[linear response in r2SCAN] ScZrN₂ (P3̄m1, No. 164): electron-phonon coupling λ = 0.63